Simulation summary

Q: What does r2SCAN with HSE06 band edges give for nitrogen at the oxygen position (N_O) in brownmillerite In₂Sr₂O₅ (space group Ima2, #46) (Wyckoff position 4b at (0.25, 0.62, 0.39))?
A: The acceptor level (0/-1) above Ev is 0.91 eV and the acceptor level (0/-1) below Ec is 1.40 eV.

Q: What does r2SCAN+rVV10 give for amorphous Ge40Ga11Se49 (remark: a learned potential made the glass; its conductivities tend to be high)?
A: The minimum thermal conductivity at 300 K (Cahill-Pohl model) is 0.40 W m⁻¹ K⁻¹, the high-temperature minimum thermal conductivity (Cahill model) is 0.41 W m⁻¹ K⁻¹, the longitudinal sound speed cL is 3.05 km/s and the shear wave speed is 1.69 km/s.

Q: What does HSE give for SrP2O6 (space group P21/c)?
A: The calculated minimum direct band gap is 7.54 eV and the calculated Eg^SOC is 7.52 eV.
Experimentally, SrP2O6 (amorphous) has an optical gap of 6.8 eV (VUV transmission edge).

Task: estimate the r2SCAN+SOC result for TiCrNi₆ intermetallic (space group P-6m2, #187).
Answer: magnetocrystalline anisotropy energy per unit volume 0.10 MJ/m³ and MAE 0.056 meV per magnetic atom

Task: estimate the r2SCAN+rVV10 result for Cmcm TiSi2(021) on R-3m KDyS2(0001).
Answer: minimum interfacial distance 3.33 Å and interfacial dipole energy 2.87 eV

Task: estimate the r²SCAN result for rhodium bismuth antimonide (Rh₂BiSb) (space group P-6m2, #187).
Answer: ρλ along the worst axis 13.8 ×10⁻¹⁶ Ω m²

Task: estimate the r2SCAN+SOC result for InHf₄GeN₂ (space group P-6m2, #187).
Answer: mean density of states in a window of roughly ±0.2 eV centred on EF 0.362 states/eV per atom

Task: estimate the r²SCAN result for Sc3V11C12 (space group C2/m).
Answer: D_calc 5.23 g/cm^3, formation energy ΔEcp relative to the most competing phases 86 meV atom⁻¹, energy of cohesion 6.53 eV/atom and DOS at the Fermi level 0.44 per eV per atom